Simulation summary

PBE against the same structure gives aluminum fluoride (No. 65) (compare: structure) a PBE energy above the lower-lying structure in the trial's report of 31 meV atom⁻¹. PBE against the same structure gives LiTlO2 (I41/amd) (compare: structure) a PBE energy above the lower-lying structure in the trial's report of 46 meV atom⁻¹.